According to r2SCAN+rVV10, Ba2RhP (Amm2, no. 38) has a ħω_p of 1.32 eV, an rms electron group velocity at EF of 3.09 ×10⁵ m/s, a bulk resistivity × electron mean free path of 101 ×10⁻¹⁶ Ω m², a ħω_p,min of 0.76 eV, a largest principal value of ωp of 1.99 eV and a resistivity–mean free path product along the best axis of 49.8 ×10⁻¹⁶ Ω m².
According to r²SCAN, Sc2Co (I4/mcm, no. 140) has a ħω_p of 2.37 eV, an rms electron group velocity at EF of 1.95 ×10⁵ m/s, a bulk resistivity × electron mean free path of 19.5 ×10⁻¹⁶ Ω m², a ħω_p,min of 1.58 eV, a largest principal value of ωp of 2.68 eV and a resistivity–mean free path product along the best axis of 15.1 ×10⁻¹⁶ Ω m².
According to r2SCAN+U, Fe2InO4 (C2/m, no. 12) has a ħω_p of 1.99 eV, an rms electron group velocity at EF of 3.79 ×10⁵ m/s, a bulk resistivity × electron mean free path of 46.7 ×10⁻¹⁶ Ω m², a ħω_p,min of 0.28 eV, a largest principal value of ωp of 3.40 eV and a resistivity–mean free path product along the best axis of 16.1 ×10⁻¹⁶ Ω m².
According to r2SCAN+U+rVV10, KAg2MnCl6 (P1) has a ħω_p of 0.68 eV, an rms electron group velocity at EF of 1.68 ×10⁵ m/s, a bulk resistivity × electron mean free path of 192 ×10⁻¹⁶ Ω m², a ħω_p,min of 0.64 eV, a largest principal value of ωp of 0.73 eV and a resistivity–mean free path product along the best axis of 171 ×10⁻¹⁶ Ω m².
At the r²SCAN level, Mg8Cu2Zn (Immm, no. 71) shows a ħω_p of 5.64 eV, an rms electron group velocity at EF of 9.32 ×10⁵ m/s, a bulk resistivity × electron mean free path of 15.5 ×10⁻¹⁶ Ω m², a ħω_p,min of 5.12 eV, a largest principal value of ωp of 6.22 eV and a resistivity–mean free path product along the best axis of 13.1 ×10⁻¹⁶ Ω m².
At the r²SCAN level, La3Mg2Ga4 (C2/m, no. 12) shows a ħω_p of 2.42 eV, an rms electron group velocity at EF of 3.45 ×10⁵ m/s, a bulk resistivity × electron mean free path of 30.2 ×10⁻¹⁶ Ω m², a ħω_p,min of 1.74 eV, a largest principal value of ωp of 2.95 eV and a resistivity–mean free path product along the best axis of 21.5 ×10⁻¹⁶ Ω m².
According to r²SCAN, Zr4V4Ni3Ru (Amm2, no. 38) has a ħω_p of 2.13 eV, an rms electron group velocity at EF of 1.83 ×10⁵ m/s, a bulk resistivity × electron mean free path of 22.2 ×10⁻¹⁶ Ω m², a ħω_p,min of 1.37 eV, a largest principal value of ωp of 2.52 eV and a resistivity–mean free path product along the best axis of 16.7 ×10⁻¹⁶ Ω m².
According to r²SCAN, Ba2Mg5Ag5 (Pmmm) has a ħω_p of 4.52 eV, an rms electron group velocity at EF of 6.42 ×10⁵ m/s, a bulk resistivity × electron mean free path of 17.2 ×10⁻¹⁶ Ω m², a ħω_p,min of 3.65 eV, a largest principal value of ωp of 5.78 eV and a resistivity–mean free path product along the best axis of 11.5 ×10⁻¹⁶ Ω m².
At the r²SCAN level, Ni6GaAs (P4/mmm) shows a ħω_p of 2.05 eV, an rms electron group velocity at EF of 1.84 ×10⁵ m/s, a bulk resistivity × electron mean free path of 24.5 ×10⁻¹⁶ Ω m², a ħω_p,min of 2.03 eV, a largest principal value of ωp of 2.06 eV and a resistivity–mean free path product along the best axis of 23.5 ×10⁻¹⁶ Ω m².
At the r2SCAN+rVV10 level, La7Bi3N2 (I4/mmm) shows a ħω_p of 3.19 eV, an rms electron group velocity at EF of 3.57 ×10⁵ m/s, a bulk resistivity × electron mean free path of 19.2 ×10⁻¹⁶ Ω m², a ħω_p,min of 1.35 eV, a largest principal value of ωp of 3.78 eV and a resistivity–mean free path product along the best axis of 13.7 ×10⁻¹⁶ Ω m².
According to r²SCAN, ZrTiAs (I4/mmm, no. 139) has a ħω_p of 3.51 eV, an rms electron group velocity at EF of 4.33 ×10⁵ m/s, a bulk resistivity × electron mean free path of 18.0 ×10⁻¹⁶ Ω m², a ħω_p,min of 1.89 eV, a largest principal value of ωp of 4.08 eV and a resistivity–mean free path product along the best axis of 13.4 ×10⁻¹⁶ Ω m².
At the r²SCAN level, CaSc2Ga3 (P4/mmm) shows a ħω_p of 3.72 eV, an rms electron group velocity at EF of 4.32 ×10⁵ m/s, a bulk resistivity × electron mean free path of 18.2 ×10⁻¹⁶ Ω m², a ħω_p,min of 2.34 eV, a largest principal value of ωp of 4.25 eV and a resistivity–mean free path product along the best axis of 14.3 ×10⁻¹⁶ Ω m².
According to r²SCAN, Bi2PdO4 (I4cm, no. 108) has a ħω_p of 1.53 eV, an rms electron group velocity at EF of 3.19 ×10⁵ m/s, a bulk resistivity × electron mean free path of 69.3 ×10⁻¹⁶ Ω m², a ħω_p,min of 1.38 eV, a largest principal value of ωp of 1.79 eV and a resistivity–mean free path product along the best axis of 58.7 ×10⁻¹⁶ Ω m².
At the r²SCAN level, Zr3PdC (Cmcm, no. 63) shows a ħω_p of 2.71 eV, an rms electron group velocity at EF of 3.19 ×10⁵ m/s, a bulk resistivity × electron mean free path of 22.9 ×10⁻¹⁶ Ω m², a ħω_p,min of 2.19 eV, a largest principal value of ωp of 3.28 eV and a resistivity–mean free path product along the best axis of 16.2 ×10⁻¹⁶ Ω m².
At the r²SCAN level, Mg2HfZr2 (I4/mmm, no. 139) shows a ħω_p of 3.85 eV, an rms electron group velocity at EF of 4.38 ×10⁵ m/s, a bulk resistivity × electron mean free path of 15.8 ×10⁻¹⁶ Ω m², a ħω_p,min of 2.92 eV, a largest principal value of ωp of 4.23 eV and a resistivity–mean free path product along the best axis of 12.9 ×10⁻¹⁶ Ω m².
According to r²SCAN, LaRhPt2 (R-3m, no. 166) has a ħω_p of 2.88 eV, an rms electron group velocity at EF of 3.01 ×10⁵ m/s, a bulk resistivity × electron mean free path of 19.7 ×10⁻¹⁶ Ω m², a ħω_p,min of 2.67 eV, a largest principal value of ωp of 2.98 eV and a resistivity–mean free path product along the best axis of 19.1 ×10⁻¹⁶ Ω m².
According to r²SCAN, MgCuBi (P63mc) has a ħω_p of 2.94 eV, an rms electron group velocity at EF of 6.31 ×10⁵ m/s, a bulk resistivity × electron mean free path of 36.8 ×10⁻¹⁶ Ω m², a ħω_p,min of 2.89 eV, a largest principal value of ωp of 3.03 eV and a resistivity–mean free path product along the best axis of 35.0 ×10⁻¹⁶ Ω m².
According to r²SCAN, PtTi3N2 (P63/mmc, no. 194) has a ħω_p of 3.92 eV, an rms electron group velocity at EF of 4.11 ×10⁵ m/s, a bulk resistivity × electron mean free path of 14.1 ×10⁻¹⁶ Ω m², a ħω_p,min of 3.39 eV, a largest principal value of ωp of 4.16 eV and a resistivity–mean free path product along the best axis of 12.2 ×10⁻¹⁶ Ω m².
At the r²SCAN level, LaAs3 (C2/m, no. 12) shows a ħω_p of 4.22 eV, an rms electron group velocity at EF of 7.16 ×10⁵ m/s, a bulk resistivity × electron mean free path of 20.7 ×10⁻¹⁶ Ω m², a ħω_p,min of 1.55 eV, a largest principal value of ωp of 5.39 eV and a resistivity–mean free path product along the best axis of 12.8 ×10⁻¹⁶ Ω m².
According to r²SCAN, CaNiAu (Imma, no. 74) has a ħω_p of 3.42 eV, an rms electron group velocity at EF of 4.59 ×10⁵ m/s, a bulk resistivity × electron mean free path of 20.2 ×10⁻¹⁶ Ω m², a ħω_p,min of 3.18 eV, a largest principal value of ωp of 3.73 eV and a resistivity–mean free path product along the best axis of 17.9 ×10⁻¹⁶ Ω m².
According to r²SCAN, Sc4Rh2Au (R-3m) has a ħω_p of 3.69 eV, an rms electron group velocity at EF of 4.83 ×10⁵ m/s, a bulk resistivity × electron mean free path of 18.0 ×10⁻¹⁶ Ω m², a ħω_p,min of 3.49 eV, a largest principal value of ωp of 3.79 eV and a resistivity–mean free path product along the best axis of 17.3 ×10⁻¹⁶ Ω m².
According to r²SCAN, PrMnSi2 (Cmcm, no. 63) has a ħω_p of 1.84 eV, an rms electron group velocity at EF of 2.82 ×10⁵ m/s, a bulk resistivity × electron mean free path of 44.1 ×10⁻¹⁶ Ω m², a ħω_p,min of 1.56 eV, a largest principal value of ωp of 2.09 eV and a resistivity–mean free path product along the best axis of 35.0 ×10⁻¹⁶ Ω m².
According to r²SCAN, Sc3Zr4Ti (Pmm2, no. 25) has a ħω_p of 2.85 eV, an rms electron group velocity at EF of 2.59 ×10⁵ m/s, a bulk resistivity × electron mean free path of 16.7 ×10⁻¹⁶ Ω m², a ħω_p,min of 1.54 eV, a largest principal value of ωp of 3.75 eV and a resistivity–mean free path product along the best axis of 10.4 ×10⁻¹⁶ Ω m².
According to r²SCAN, Mg2NiAu8 (Immm) has a ħω_p of 4.79 eV, an rms electron group velocity at EF of 6.41 ×10⁵ m/s, a bulk resistivity × electron mean free path of 14.6 ×10⁻¹⁶ Ω m², a ħω_p,min of 4.31 eV, a largest principal value of ωp of 5.41 eV and a resistivity–mean free path product along the best axis of 11.8 ×10⁻¹⁶ Ω m².